At the DFT (r2SCAN) level, Be2PN3 in Cmc21 (temperature: 600 K) shows a lattice thermal conductivity within one 100 nm grain (a) of 23 W/(m K), a lattice thermal conductivity within one 100 nm grain (b) of 26 W/(m K) and a lattice thermal conductivity within one 100 nm grain (c) of 35 W/(m K). According to r2SCAN with HSE06 band edges, a phosphorus dopant on a silicon site (P_{Si}) in MgCu2SiSe2S2 in Fmm2 has a transition level above valence band (+1/0) of 1.37 eV, a transition level below conduction band (+1/0) of 1.04 eV, a transition level above valence band (0/-1) of 1.61 eV and a transition level below conduction band (0/-1) of 0.80 eV.